Calculated properties

| Formula | System | Functional | Drift mobility at 300 K [cm²/(V s)] | Weighted mobility at 300 K [cm²/(V s)] | Diffusion coefficient at 300 K [cm²/s] | Momentum relaxation time at 300 K [fs] | Acoustic branches share of resistance to nearest 5 percent | Conductivity mass at 300 K [m_e] |
|---|---|---|---|---|---|---|---|---|
| lithium niobite (LiNbO2) | hole carriers | PBEsol on HSE06 bands | 110 | 74 | 2.8 | 43 | 5 | 0.68 |